DFT results

PBEsol gives HfFe$_{4}$Pd (F-43m, #216) a volume of the unit cell of 308.9 Å³ and a number of atoms in the cell of 24.
Stillinger-Weber (force field) predicts that ordered ZnS$_{0.75}$Se$_{0.25}$ (P3m1, #156) has a unit-cell volume (8 atoms) of 164.8 Å³.
MACE-MPA-0 (machine-learned potential) predicts that Zr$_{4}$PtCu (P2/m, #10) has a conventional cell volume (Z = 1) of 118.5 Å³ and a volume per atom of 19.75 Å³.
vdW-DF-cx predicts that MoRu (P-6m2, #187) has a volume of the unit cell of 28.69 Å³, a number of atoms in the cell of 2 and a volume per atom of 14.35 Å³.
r²SCAN gives BaAcCu4 (C2/m) a unit cell volume (24 atoms) of 564.0 Å³ and a volume per atom of 23.50 Å³.
r2SCAN+rVV10 predicts that AuI$_{5}$ (C2/c, #15) has a volume of the conventional unit cell of 934.3 Å³ and a number of atoms in the cell of 24.
PW91 gives CsCl-type sodium fluoride a cell volume of 23.17 Å³, a number of atoms in the cell of 2 and a volume per atom of 11.59 Å³.
r²SCAN predicts that In3GaP4 (P-4m2) has a unit-cell volume (8 atoms) of 194.5 Å³.
HISS gives TaPd (Pm-3m) a unit cell volume of 32.95 Å³ and a number of atoms in the cell of 2.
r²SCAN gives BeZn$_{2}$S$_{3}$ (Imm2, #44) a unit cell volume (Z = 2) of 212.6 Å³.
PBEsol predicts that Au$_{2}$Ni$_{2}$In (P3m1, #156) has a unit cell volume of 154.5 Å³ and a number of formula units Z of 2.
r²SCAN predicts that Sc$_{2}$NiCu (P4/mmm, #123) has a conventional cell volume of 65.04 Å³ and a number of formula units Z of 1.